DFT results

[PET-OMAD-S (machine-learned potential)] TiTaWAl (P4mm): unit-cell volume (Z = 1) = 64.65 Å³
[DFT (r2SCAN)] Ag2GaAlS4 (I-4): volume of the unit cell = 341.9 Å³, number of formula units Z = 2
[DFT (PBEsol)] ordered ZnS0.2Se0.4Te0.4 (Imm2): volume of the unit cell (20 atoms) = 477.0 Å³, volume per atom = 23.85 Å³
[PET-OMat-S (machine-learned potential)] Au2Ge (Fd-3m): conventional cell volume (Z = 8) = 481.5 Å³
[r²SCAN+D3(BJ)] SrBaSI2 (P1): cell volume = 598.6 Å³, number of atoms in the cell = 15
[rev-vdW-DF2] Sn2Te3I4 (P-3m1): unit-cell volume = 343.9 Å³, number of formula units Z = 1
[hybrid DFT (HSE06)] Zn3Mg2S4Te (R3m): cell volume V (hexagonal axes) = 685.2 Å³, number of formula units Z = 3, volume per atom = 22.84 Å³
[DFT (r2SCAN)] Mg2La2Ag3AuGa2 (C2): unit cell volume (20 atoms) = 445.2 Å³